DFT-r2SCAN run on La2Ga3Ge (P-6m2) finished: enthalpy of formation = -0.84 eV/atom
BLYP run on HfCoSi (Pnma), -1.2% biaxial strain in the (001) plane finished: density of states within about 0.4 eV of the Fermi energy = 0.680 states/eV per atom
HSE06+D3(BJ) run on C6H8Ga2O4 (P-1) (remark: doubtful: it includes the strain energy of another functional's geometry) finished: enthalpy of formation = -0.59 eV/atom
DFT-r2SCAN run on CsAlSeS (120) surface (P2_1/c) finished: surface energy = 0.17 J m-2